{"compound": "Bi1 S6 Y3", "space_group": "R-3", "method": "r²SCAN+rVV10", "hole mass (in the ab plane) [m_e]": 1.3, "hole mass (along c) [m_e]": 0.76}
{"compound": "Rb3U2O5F2", "space_group": "Cmcm", "method": "r²SCAN+U shifted to the HSE06 gap", "calculated onset above band gap [eV]": 0.27, "onset of direct absorption at 10 per μm [eV]": 2.86, "direct absorption at 589 nm [per μm]": 0.00, "efficiency of an ideal solar cell 0.5 μm thick by direct absorption [%]": 6.9}
{"compound": "MoS2 on ZrNBr", "method": "r²SCAN+rVV10 with HSE06 band edges", "electron barrier from the lower sheet into the upper [eV]": 0.258}
{"compound": "ZrMnRu2", "space_group": "P4/mmm", "method": "DFT-r2SCAN", "reflectance (450 nm) [%]": 51, "reflectance (550 nm) [%]": 51, "reflectance (633 nm) [%]": 51, "reflectance (650 nm) [%]": 51}
{"compound": "Mg6Au5Sn", "space_group": "Immm", "method": "DFT-r2SCAN", "unscreened plasma energy of free electrons [eV]": 6.82, "least unscreened plasma energy over polarisations [eV]": 6.58, "lowest plasmon [eV]": 9.31, "plasmonic quality −ε1/ε2 at 633 nm": 2.4, "sunlight absorbed by an opaque piece [%]": 13, "daylight through a 10 nm film [%]": 24}
{"compound": "InSe", "space_group": "Pnnm", "method": "r²SCAN+rVV10", "mean Bader charge (In) [e]": 0.84, "mean Bader charge (Se) [e]": -0.84}
{"compound": "Fe1 O4 Sb2", "space_group": "P4_2/mbc", "method": "r²SCAN+U", "sizes of spin moments (with spin-orbit coupling, Fe) [μB]": 3.46}
{"compound": "Ga2 Mg1 N4 Sn1", "space_group": "I-42m", "system": "Mg vacancy (Vac_{Mg}) diffusion, ion charge: 2, path: the easiest", "method": "r²SCAN on a learned potential's paths", "migration barrier [eV]": 4.13}
{"compound": "Mg2 Nb2 O7", "space_group": "P-1", "method": "r²SCAN shifted to the HSE06 gap", "refractive index at long wavelengths": 1.95, "electronic permittivity": 3.80, "refractive index at 589 nm": 1.99, "birefringence at long wavelengths": 0.069, "birefringence at 589 nm": 0.072, "Abbe number": 33}
{"compound": "TiFe2Zn", "space_group": "P4/mmm", "method": "r²SCAN with spin–orbit coupling", "spin magnetisation [T]": 0.63}
{"compound": "MnPdTe4", "system": "(010) film, about 8 Å thick ({11-20} on the underlying hexagonal axes), with Cd for the outermost Mn", "method": "DFT-PBEsol", "net magnetic moment [μB/atom]": 0.20}
{"compound": "Mo2Co", "space_group": "I4/mcm", "method": "DFT-r2SCAN", "states at the Fermi level [per eV per atom]": 0.91}
{"compound": "Ti3C2Si", "space_group": "P63/mmc", "system": "at 6 GPa", "method": "DFT-r2SCAN", "density of states within about 0.4 eV of the Fermi level [states/eV per atom]": 0.294}
{"compound": "Al2 Se5", "space_group": "C2/m", "system": "uniaxially strained by -3% along [010], zero transverse strain", "method": "DFT (LDA)", "energy relative to the unstrained cell [meV/atom]": 7.163, "uniaxial stress, positive in tension [GPa]": -3.337}
{"compound": "Hf1 Mo1 S3 Te1", "space_group": "P3m1", "system": "biaxially strained by +0.8% in the (0001) plane", "method": "r²SCAN+rVV10", "remark": "without LO-TO splitting", "highest zone-center phonon frequency [cm-1]": 387}
{"compound": "ZrRhP", "space_group": "Pnma", "method": "HSE06 with spin–orbit coupling", "undoped Seebeck coefficient (a, 300 K) [μV/K]": 24, "undoped Seebeck coefficient (a, 600 K) [μV/K]": 14, "undoped Seebeck coefficient (a, 900 K) [μV/K]": 3, "undoped Seebeck coefficient (b, 300 K) [μV/K]": 26, "undoped Seebeck coefficient (b, 600 K) [μV/K]": 1, "undoped Seebeck coefficient (b, 900 K) [μV/K]": -19}